## Cr3Ni5 in Cmmm, Co_Ni defect (site 1 of 3), 1 in 20
PBEsol results
remark: doubtful
lattice parameter a: 6.939 Å
b lattice parameter: 7.212 Å
length of lattice vector c: 3.436 Å
average nearest-neighbor distance at the 12-coordinate dopant site: 2.470 Å
relative change in volume per atom: -0.094 %

## Y3AlS in R-3m
r2SCAN results
lattice parameter a: 7.248 Å
length of lattice vector c: 8.887 Å
volumetric mass density: 4.014 g/cm^3
nearest-neighbor distance averaged over all atoms: 2.776 Å
mean interatomic distance between sulfur and its 6 nearest neighbouring atoms: 2.563 Å